Simulation summary

At the DFT-r2SCAN level, La4Rh (I41/amd) shows a volume per atom of 35.0 Å³/atom. According to DFT-r2SCAN, the (110) surface of LaNi4Sn (Cmmm) (ending in half a plane of Ni over NiSn) has a work function φ of 4.53 eV. At the a search for surface states (r2SCAN) level, kesterite-type Ag2ZnGeS4 (face: (1 1 0)) shows a computed energy gap at the crystal face of 1.45 eV. At the DFT-r2SCAN level, MgIn3 (Pm-3m) shows an ε_2^inter(0.5 eV) of 87, an ε_2^inter(0.75 eV) of 159, an ε_2^inter(1 eV) of 112, an ε_2^inter(1.25 eV) of 46, an ε_2^inter(1.5 eV) of 31 and an ε_2^inter(2 eV) of 15. At the DFT-r2SCAN level, a (001)-oriented Ho2Ni2Pb surface (Cmmm) (outermost layer Ni2Pb, subsurface 2 Ho) shows a work function φ of 4.32 eV. At the DFT-HSE06 level, a (130)-oriented Ba3Sb4 surface (Fdd2) (outermost layer 0.5 Ba (out of 3 Ba), subsurface a half layer of Sb, a half layer of Sb and Sb, from the bulk band edges) shows a surface EA of 3.01 eV. At the DFT-r2SCAN level, MnPd3Zn (Cmcm) shows an electric field gradient V_zz at Mn of -1.12 ×10²¹ V/m², an asymmetry parameter of the electric field gradient at Mn of 0.23, a magnitude of the Mn quadrupole coupling constant of 8.92 MHz, a highest Mn NQR frequency of 2.65 MHz, an electric field gradient V_zz at Zn of -1.11 ×10²¹ V/m² and an asymmetry parameter of the electric field gradient at Zn of 0.26. At the r2SCAN+rVV10 with HSE06 band edges level, Er on the Cs site (ErCs) in CsErZnSe3 (Cmcm) (at the chemical potential limit most favorable to the defect) shows a formation energy with the Fermi level at midgap of 2.57 eV.